Computed values

phonons alone in r²SCAN, at 300 K run on Y4ZrRuRhN (space group C2, #5), spin-orbit: if heavy finished: resistivity due to phonon scattering at 300 K, calculated with the r2SCAN functional and any correction for spin-orbit interaction = 179.59 micro-ohm cm, electron mean free path λ at 300 K (r2SCAN, with any SOC correction) = 1.9 nm
phonons alone in r²SCAN, at 300 K run on Zr3BeB5 (space group R32, #155), spin-orbit: if heavy finished: resistivity due to phonon scattering at 300 K, calculated with the r2SCAN functional and any correction for spin-orbit interaction = 7.40 micro-ohm cm, electron mean free path λ at 300 K (r2SCAN, with any SOC correction) = 19.5 nm